Computed values

Q: What does DFT (r2SCAN) give for NaZnP (P4/nmm)?
A: The mass of the holes' large polaron is 0.539 mₑ, the Fröhlich coupling α of the electrons is 0.73, the binding of the electrons' large polaron is 26.1 meV, the Fröhlich coupling α of the holes is 1.03, the binding of the holes' large polaron is 36.9 meV and the mean energy of the longitudinal polar phonons is 36 meV.